{"compound": "CePt2", "space_group": "Fd-3m", "method": "DFT-r2SCAN", "DOS at the Fermi level [per eV per atom]": 0.45}
{"compound": "ZrMn2Al5", "space_group": "I4/mmm", "method": "DFT-r2SCAN", "DOS at the Fermi level [per eV per atom]": 0.32}
{"compound": "Ti6IrN", "space_group": "P-1", "method": "DFT-r2SCAN", "DOS at the Fermi level [per eV per atom]": 0.65}
{"compound": "Li3Pu3VS8", "space_group": "R-3m", "method": "DFT-r2SCAN", "DOS at the Fermi level [per eV per atom]": 0.49}
{"compound": "Sc5TeSe4", "space_group": "Immm", "method": "DFT-r2SCAN", "DOS at the Fermi level [per eV per atom]": 0.64}
{"compound": "Nb4Ta2W", "space_group": "P-1", "method": "DFT-r2SCAN", "DOS at the Fermi level [per eV per atom]": 1.14}
{"compound": "K4Cu3Br10", "space_group": "I4/mmm", "method": "r2SCAN+U+rVV10", "DOS at the Fermi level [per eV per atom]": 0.30}
{"compound": "Br6PSc4", "space_group": "Pbam", "method": "r2SCAN+rVV10", "DOS at the Fermi level [per eV per atom]": 0.23}
{"compound": "Pd2Ti2Zn3", "space_group": "C2/m", "method": "DFT-r2SCAN", "DOS at the Fermi level [per eV per atom]": 0.35}
{"compound": "Bi2NiCoO6", "space_group": "P21/c", "method": "r2SCAN+U", "DOS at the Fermi level [per eV per atom]": 0.37}
{"compound": "HfRhY", "space_group": "C2/m", "method": "DFT-r2SCAN", "DOS at the Fermi level [per eV per atom]": 0.62}
{"compound": "Ca3Ni", "space_group": "Cmcm", "method": "r2SCAN+rVV10", "DOS at the Fermi level [per eV per atom]": 0.53}
{"compound": "Y4Nb2Al3C3", "space_group": "C2/c", "method": "DFT-r2SCAN", "DOS at the Fermi level [per eV per atom]": 0.36}
{"compound": "HfNPtTi2", "space_group": "P4/mmm", "method": "DFT-r2SCAN", "DOS at the Fermi level [per eV per atom]": 0.49}
{"compound": "Rh7Sb6Sc4", "space_group": "Im-3m", "method": "DFT-r2SCAN", "DOS at the Fermi level [per eV per atom]": 0.51}
{"compound": "AgAu4La2Si3", "space_group": "P-4m2", "method": "DFT-r2SCAN", "DOS at the Fermi level [per eV per atom]": 0.47}
{"compound": "Al4Pt3Y2Zn", "space_group": "P-4m2", "method": "DFT-r2SCAN", "DOS at the Fermi level [per eV per atom]": 0.58}
{"compound": "AsLu4S3", "space_group": "I4/mmm", "method": "DFT-r2SCAN", "DOS at the Fermi level [per eV per atom]": 0.36}
{"compound": "Hf8C2O", "space_group": "C2/m", "method": "DFT-r2SCAN", "DOS at the Fermi level [per eV per atom]": 0.37}
{"compound": "GaMnPdPt", "space_group": "I-4m2", "method": "DFT-r2SCAN", "DOS at the Fermi level [per eV per atom]": 0.29}
{"compound": "Mn2ScSi2Y", "space_group": "P4mm", "method": "DFT-r2SCAN", "DOS at the Fermi level [per eV per atom]": 0.54}
{"compound": "BiHgN", "space_group": "C2/m", "method": "r2SCAN+rVV10", "DOS at the Fermi level [per eV per atom]": 0.035}
{"compound": "CaIn2LaPt4", "space_group": "P-6m2", "method": "DFT-r2SCAN", "DOS at the Fermi level [per eV per atom]": 0.39}
{"compound": "IrNdSi3", "space_group": "I4mm", "method": "DFT-r2SCAN", "DOS at the Fermi level [per eV per atom]": 0.27}